First-principles data

| Compound | Symmetry | Case | Functional | Remark | Result |
|---|---|---|---|---|---|
| indium vanadium oxide (In₃VO₇) | Cmcm, no. 63 | free holes | HSE06 with spin–orbit coupling | - | S (600 K, doping 1e+18 cm⁻³) 764 μV/K; S (600 K, doping 1e+19 cm⁻³) 566 μV/K; S (600 K, doping 1e+20 cm⁻³) 370 μV/K; S (600 K, doping 1e+21 cm⁻³) 192 μV/K |
| magnesium platinum aluminum germanide (Mg₄Pt₂AlGe) | P6̄m2, no. 187 | - | r²SCAN | - | G-modulus 61.6 GPa; elastic modulus (E) 153 GPa; transverse contraction ratio 0.24; ρ 6.91 g/cm3; bulk modulus B 96.4 GPa; universal anisotropy index A^U 0.24 |
| YSn3S6 | P21/m | - | r²SCAN | - | Bader partial charge averaged over Y sites 2.02 e; Bader partial charge averaged over Sn sites 1.35 e; Bader partial charge averaged over S sites -1.01 e |
| Ti-Cu-Zn compound Ti₃CuZn₂ | P4/mmm, no. 123 | - | r²SCAN | - | net magnetization 0.00 μB/atom |
| Hf2TiO5 | Cmc21 | at 8 GPa | HSE | - | net magnetization 0.25 μB/atom |
| Cr(SeO₃)F | P1̄, no. 2 | - | r²SCAN+U | - | Cr a-axis RMS displacement at 298 K 0.061 Å; √⟨u_b²⟩ of Cr at 298 K 0.064 Å; rms thermal displacement of Cr atoms parallel to c at 298 K 0.063 Å; Se a-axis RMS displacement at 298 K 0.077 Å; √⟨u_b²⟩ of Se at 298 K 0.067 Å; rms thermal displacement of Se atoms parallel to c at 298 K 0.071 Å |
| MgF₂ (101)/Co (0001) interface | - | - | r²SCAN+rVV10 with HSE06 band edges | - | electron injection barrier 3.49 eV |
| AgSeO₃ | P1̄, no. 2 | - | r²SCAN+D3(BJ) | doubtful: it relaxed to a cell whose proportions differ from the given one's by over 8% | volume per atom 16.0 A^3/atom |